Calculated properties

* Ti2V2WMo (space group C2/m): r2SCAN volume of the unit cell 189.3 Å³, number of formula units Z 2
* PbCdSn2Te4 (space group Imma): PBEsol conventional cell volume (32 atoms) 980.5 Å³
* LiH5TeO6 (space group P1): r2SCAN+rVV10 unit cell volume 107.1 Å³, number of formula units Z 1
* hexagonal Al2BiNi3 (space group P-6m2, hexagonal): HISS volume of the conventional unit cell (Z = 1) 91.59 Å³
* AgAu2I3 (space group Cmc21): r2SCAN+rVV10 unit cell volume (24 atoms) 784.8 Å³
* monoclinic SSeSi (space group P2/m, monoclinic): rVV10 cell volume 123.1 Å³, number of atoms in the cell 6, volume per atom 20.52 Å³
* tetragonal AlBaGa2Zn (space group I-4m2, tetragonal): HSE03+SOC volume of the conventional unit cell (10 atoms) 224.5 Å³
* monoclinic As5Ga6P (space group Cm, monoclinic): GFN1-xTB (tight binding) unit-cell volume (Z = 2) 570.6 Å³
* rhombohedral As3GaIn4P2 (space group R3m, rhombohedral): GFN1-xTB (tight binding) volume of the unit cell (hexagonal axes) 786.9 Å³, number of formula units Z 3
* rhombohedral Te2Zr (space group R-3m, rhombohedral): r2SCAN+D3(BJ) conventional cell volume (hexagonal axes, 18 atoms) 565.0 Å³, volume per atom 31.39 Å³
* Ba2ScAsO6 (space group Fm-3m): vdW-DF2 unit-cell volume 566.8 Å³, number of formula units Z 4
* trigonal Br2Mn (space group P-31m, trigonal): r2SCAN+rVV10 unit cell volume 228.0 Å³, number of atoms in the cell 9